Computed values

Task: estimate the r²SCAN result for EuIrSi3 in I4mm, #107.
Answer: conventional cell volume 176.0 Å³ and number of atoms in the cell 10

Q: What does PET-MAD-S 1.6 (machine-learned potential) give for MgPdTe4 in P21/c?
A: The conventional cell volume (Z = 2) is 329.4 Å³.

Q: What does r²SCAN give for Rh2SbAsSe2 in P21, #4?
A: The unit cell volume is 227.4 Å³ and the number of atoms in the cell is 12.

Q: What does PET-OMAD-S (machine-learned potential) give for In3NPAs in P3m1?
A: The conventional cell volume is 136.5 Å³ and the number of atoms in the cell is 6.

Q: What does GGA-PBE give for Ho9Cr4Pd in P63/mmc, #194?
A: The unit cell volume is 677.3 Å³, the number of atoms in the cell is 28 and the volume per atom is 24.19 Å³.

Q: What does r²SCAN give for Tl3PbCu2F9 in C2/m?
A: The unit cell volume is 975.0 Å³ and the number of formula units Z is 4.

Task: estimate the GGA-PBEsol result for TiTaW2 in P4mm.
Answer: cell volume (4 atoms) 64.63 Å³

Task: estimate the r²SCAN result for CaRuB in P4/nmm, #129.
Answer: unit cell volume 128.6 Å³, number of formula units Z 2 and volume per atom 21.43 Å³

Task: estimate the PET-OMat-S (machine-learned potential) result for PbSi2 in P3m1, #156.
Answer: conventional cell volume 316.0 Å³ and number of formula units Z 4

Q: What does r²SCAN give for ZnMn3O4 in P21, #4?
A: The cell volume is 202.6 Å³, the number of formula units Z is 2 and the volume per atom is 12.66 Å³.

Q: What does r2SCAN+rVV10 give for Fr2LiPS4 in Fddd, #70?
A: The volume of the conventional unit cell (64 atoms) is 1944 Å³.

Q: What does GGA-PBEsol give for As in Pm-3m?
A: The unit cell volume is 19.58 Å³ and the number of atoms in the cell is 1.

Task: estimate the revPBE result for B11 TiAu in P4/nmm.
Answer: unit cell volume (Z = 2) 69.88 Å³

Task: estimate the GGA-PBEsol result for YIr2BeSi in I4mm, #107.
Answer: volume of the unit cell (Z = 2) 153.6 Å³

Q: What does GGA-PBE give for WMoN in Imma, #74?
A: The conventional cell volume is 147.5 Å³ and the number of atoms in the cell is 12.

Task: estimate the GGA-PBEsol result for WB2O6 in Cm, #8.
Answer: volume of the unit cell (Z = 2) 272.3 Å³